Calculated properties

| Crystal | Symmetry | Method | Result |
|---|---|---|---|
| Li5Ca7Sn11 | Cmcm | r2SCAN | Fermi-level DOS projected onto Ca 3d orbitals (per eV per Ca atom) 0.21; Fermi-level DOS projected onto Sn 5s orbitals (per eV per Sn atom) 0.018; Fermi-level DOS projected onto Sn 5p orbitals (per eV per Sn atom) 0.42 |
| SrMg11Pd | C2/m | r2SCAN | Fermi-level DOS projected onto Sr 4d orbitals (per eV per Sr atom) 1.59; Fermi-level DOS projected onto Pd 4d orbitals (per eV per Pd atom) 0.17 |
| tetragonal Ni3P | - | r2SCAN | Fermi-level DOS projected onto Ni 3d orbitals (per eV per Ni atom) 0.56; Fermi-level DOS projected onto P 3p orbitals (per eV per P atom) 0.27 |
| Mg2TiAu3 | P4/mmm | r2SCAN | Fermi-level DOS projected onto Ti 3d orbitals (per eV per Ti atom) 1.35; Fermi-level DOS projected onto Au 5d orbitals (per eV per Au atom) 0.073 |
| Li4Sc3US8 | R-3m | r2SCAN | Fermi-level DOS projected onto Sc 3d orbitals (per eV per Sc atom) 0.21; Fermi-level DOS projected onto U 6d orbitals (per eV per U atom) 0.15; Fermi-level DOS projected onto U 5f orbitals (per eV per U atom) 0.58; Fermi-level DOS projected onto S 3p orbitals (per eV per S atom) 0.024 |
| Sr2Pt3Cu | R-3m | r2SCAN | Fermi-level DOS projected onto Sr 4d orbitals (per eV per Sr atom) 0.38; Fermi-level DOS projected onto Pt 5d orbitals (per eV per Pt atom) 0.34; Fermi-level DOS projected onto Cu 3d orbitals (per eV per Cu atom) 0.13 |
| CsLuCuSe3 | P2_1/m | r2SCAN+rVV10 | Fermi-level DOS projected onto Lu 5d orbitals (per eV per Lu atom) 0.099; Fermi-level DOS projected onto Lu 4f orbitals (per eV per Lu atom) 0.013; Fermi-level DOS projected onto Cu 3d orbitals (per eV per Cu atom) 0.83; Fermi-level DOS projected onto Se 4p orbitals (per eV per Se atom) 0.74 |
| Ca2Pt4CuGe3 | P-4m2 | r2SCAN | Fermi-level DOS projected onto Ca 3d orbitals (per eV per Ca atom) 0.32; Fermi-level DOS projected onto Pt 5d orbitals (per eV per Pt atom) 0.51; Fermi-level DOS projected onto Cu 3d orbitals (per eV per Cu atom) 0.14; Fermi-level DOS projected onto Ge 4s orbitals (per eV per Ge atom) 0.041; Fermi-level DOS projected onto Ge 4p orbitals (per eV per Ge atom) 0.57 |
| Co4AuAl5 | P4/mmm | r2SCAN | Fermi-level DOS projected onto Co 3d orbitals (per eV per Co atom) 0.34; Fermi-level DOS projected onto Au 5d orbitals (per eV per Au atom) 0.065; Fermi-level DOS projected onto Al 3p orbitals (per eV per Al atom) 0.12 |
| Ba3YTe4 | Cmmm | r2SCAN+rVV10 | Fermi-level DOS projected onto Ba 5d orbitals (per eV per Ba atom) 0.41; Fermi-level DOS projected onto Y 4d orbitals (per eV per Y atom) 0.94; Fermi-level DOS projected onto Te 5s orbitals (per eV per Te atom) 0.002; Fermi-level DOS projected onto Te 5p orbitals (per eV per Te atom) 0.040 |
| Y2Au3Si | Fmmm | r2SCAN | Fermi-level DOS projected onto Y 4d orbitals (per eV per Y atom) 0.84; Fermi-level DOS projected onto Au 5d orbitals (per eV per Au atom) 0.094; Fermi-level DOS projected onto Si 3p orbitals (per eV per Si atom) 0.65 |
| Zr3IrC | Cmcm | r2SCAN | Fermi-level DOS projected onto Zr 4d orbitals (per eV per Zr atom) 0.88; Fermi-level DOS projected onto Ir 5d orbitals (per eV per Ir atom) 0.45; Fermi-level DOS projected onto C 2p orbitals (per eV per C atom) 0.15 |
| MnIrPdAl | I-4m2 | r2SCAN | Fermi-level DOS projected onto Mn 3d orbitals (per eV per Mn atom) 0.080; Fermi-level DOS projected onto Ir 5d orbitals (per eV per Ir atom) 0.15; Fermi-level DOS projected onto Pd 4d orbitals (per eV per Pd atom) 0.092; Fermi-level DOS projected onto Al 3p orbitals (per eV per Al atom) 0.13 |
| Ti3Ir2Au | P4/mmm | r2SCAN | Fermi-level DOS projected onto Ti 3d orbitals (per eV per Ti atom) 0.97; Fermi-level DOS projected onto Ir 5d orbitals (per eV per Ir atom) 0.29; Fermi-level DOS projected onto Au 5d orbitals (per eV per Au atom) 0.11 |
| SrAg2ZnSn | Imm2 | r2SCAN | Fermi-level DOS projected onto Sr 4d orbitals (per eV per Sr atom) 0.40; Fermi-level DOS projected onto Ag 4d orbitals (per eV per Ag atom) 0.041; Fermi-level DOS projected onto Zn 3d orbitals (per eV per Zn atom) 0.007; Fermi-level DOS projected onto Sn 5s orbitals (per eV per Sn atom) 0.034; Fermi-level DOS projected onto Sn 5p orbitals (per eV per Sn atom) 0.49 |
| BaSc4S6 | Cmcm | r2SCAN | Fermi-level DOS projected onto Ba 5d orbitals (per eV per Ba atom) 0.11; Fermi-level DOS projected onto Sc 3d orbitals (per eV per Sc atom) 0.98; Fermi-level DOS projected onto S 3p orbitals (per eV per S atom) 0.070 |